Calculated properties

Formula, Space group, Theory, Result
BiSbS3, R3m, PBE+D4, "cell volume (hexagonal axes, 15 atoms) 367.6 Å³"
TaCo3, I4/mmm, PET-OMat-S (machine-learned potential), volume of the conventional unit cell 97.74 Å³; number of formula units Z 2
Rh6CuAl5, Cmmm, PBEsol, unit cell volume 312.0 Å³; number of atoms in the cell 24
Mg3HgO4, C2/m, r2SCAN, conventional cell volume 171.0 Å³; number of formula units Z 2
Au3Ag, Cmmm, PBEsol, unit cell volume 135.1 Å³; number of formula units Z 2
ScTiPbN, P-6m2, PBEsol, unit cell volume 253.1 Å³; number of formula units Z 4
InSb2Se4Br, C2/m, optB88-vdW, unit cell volume (Z = 4) 907.5 Å³
HfCuGa, P-6m2, PBE, conventional cell volume 98.70 Å³; number of formula units Z 2
Ag2Cl, P-3m1, PBE, conventional cell volume (3 atoms) 59.94 Å³
h-BN-type MgO, -, PET-MAD-S 1.6 (machine-learned potential), conventional cell volume 43.99 Å³; number of formula units Z 2; volume per atom 11.00 Å³
MgAlGaTe4, C2, HSE06, unit-cell volume 457.9 Å³; number of formula units Z 2
ScInSi2O7, Imma, SevenNet-0 (machine-learned potential), cell volume V (44 atoms) 425.3 Å³
TlBiO3, Pcca, r2SCAN+rVV10, unit-cell volume (Z = 4) 324.6 Å³
ZrPdNiAl, F-43m, HSEsol, unit-cell volume 240.3 Å³; number of formula units Z 4
RhPt, R-3m, PET-OMat-S (machine-learned potential), "conventional cell volume (hexagonal axes, Z = 3) 88.95 Å³"
SnGe6C, P3m1, PET-MAD-S 1.6 (machine-learned potential), unit cell volume (8 atoms) 168.6 Å³
C1b MgAgAs, -, r2SCAN, volume of the conventional unit cell 247.3 Å³; number of atoms in the cell 12
LaZnGe, P6/mmm, MS2, unit cell volume 135.4 Å³; number of formula units Z 2
LiCu4PBi2, P4/mmm, WC, unit-cell volume 164.8 Å³; number of formula units Z 1
ZnCNi3, Pm-3m, PET-OMat-S (machine-learned potential), unit cell volume 53.22 Å³; number of atoms in the cell 5
Sc5Se4S, I4/m, PET-MAD-S 1.6 (machine-learned potential), cell volume 394.8 Å³; number of formula units Z 2
Li2FeH5, Cmcm, PBE, cell volume V (Z = 4) 212.2 Å³; volume per atom 6.630 Å³
HfN, P63/mmc, PET-OMAD-S (machine-learned potential), volume of the conventional unit cell 45.37 Å³; number of formula units Z 2
CaMgAl4, F-43m, r2SCAN, unit cell volume (Z = 4) 478.3 Å³; volume per atom 19.93 Å³